Compound & Symmetry & Method & Remark & Result \\
\hline
orthorhombic MgCo$_2$O$_3$ & Immm & r²SCAN & not the ground state & conventional cell volume (Z = 2) 113.7 Å³ \\
orthorhombic GdNi & Cmcm & LAK & - & unit cell volume 174.3 Å³; number of atoms in the cell 8 \\
hexagonal Ta$_3$RuN$_4$ & P-6m2 & r²SCAN-L & - & unit cell volume 87.17 Å³; number of atoms in the cell 8 \\
tetragonal VPd$_5$Au$_2$ & I4/mmm & GGA-PBEsol & - & volume of the conventional unit cell (16 atoms) 238.3 Å³ \\
CdHgSe2 & P-4m2 & MACE-MPA-0 (machine-learned potential) & - & unit-cell volume (4 atoms) 122.8 Å³; volume per atom 30.71 Å³ \\
trigonal MgBe$_2$As$_2$ & P-3m1 & r²SCAN & - & cell volume V (5 atoms) 79.45 Å³ \\
ilmenite-type ZnSnO$_3$ & R-3 & SevenNet-0 (machine-learned potential) & - & cell volume (hexagonal axes) 357.5 Å³; number of formula units Z 6 \\
orthorhombic Mg$_3$BeSeTe$_3$ & Pmm2 & r²SCAN & - & cell volume 231.3 Å³; number of formula units Z 1; volume per atom 28.92 Å³ \\
WN & Pnma & GGA-PBEsol & - & unit cell volume 79.61 Å³; number of atoms in the cell 8 \\
orthorhombic YB$_3$O$_6$ & Ibam & r²SCAN & - & cell volume V (Z = 4) 391.6 Å³; volume per atom 9.790 Å³ \\
Sc5Sn3 & P63/mcm & MACE-MPA-0 (a learned potential that was trained on PBE), at its own relaxed structure and not DFT's & - & cell volume 378.4 Å³; number of formula units Z 2 \\
alpha-SnSe & - & r²SCAN+rVV10 & - & unit cell volume (8 atoms) 218.9 Å³; volume per atom 27.37 Å³ \\
Li2H2SeO5 & P21 & GGA-PBEsol & - & volume of the conventional unit cell 224.7 Å³; number of atoms in the cell 20 \\
NaCu4Sb2 & R-3m & GGA-PBE & - & unit cell volume (hexagonal axes) 409.1 Å³; number of atoms in the cell 21; volume per atom 19.48 Å³ \\
orthorhombic SnGe$_9$ & Imm2 & GGA-PBE & - & volume of the conventional unit cell 501.8 Å³; number of atoms in the cell 20 \\
rhombohedral CaBi$_2$Se$_4$ & R-3m & r²SCAN+rVV10 & - & volume of the conventional unit cell (hexagonal axes) 594.3 Å³; number of formula units Z 3 \\
orthorhombic MnCoSi & - & GGA-PBE & - & unit cell volume (Z = 4) 143.0 Å³ \\
cubic MgAu$_2$Al & Fm-3m & TM & - & cell volume 262.3 Å³; number of atoms in the cell 16; volume per atom 16.40 Å³ \\
hexagonal Mg$_2$AlB$_2$ & P-6m2 & r²SCAN & - & unit cell volume (10 atoms) 134.2 Å³ \\
monoclinic Hf$_2$FeSi$_2$ & C2/m & r²SCAN & - & unit cell volume (Z = 4) 313.0 Å³ \\
tetragonal BiGa$_3$Se$_2$ & I4/mmm & r²SCAN+rVV10 & - & volume of the conventional unit cell (12 atoms) 268.6 Å³ \\
orthorhombic Tb$_2$TeS$_2$ & Immm & HSE & - & volume of the conventional unit cell (10 atoms) 306.3 Å³; volume per atom 30.63 Å³ \\
orthorhombic Gd$_2$Zn$_2$O$_5$ & Pca2$_1$ & r²SCAN & - & unit-cell volume (Z = 8) 967.7 Å³; volume per atom 13.44 Å³ \\
orthorhombic Rb$_2$Pd$_3$S$_4$ & Fmmm & CHGNet 0.3.0 (machine-learned potential) & - & unit cell volume (Z = 4) 941.9 Å³ \\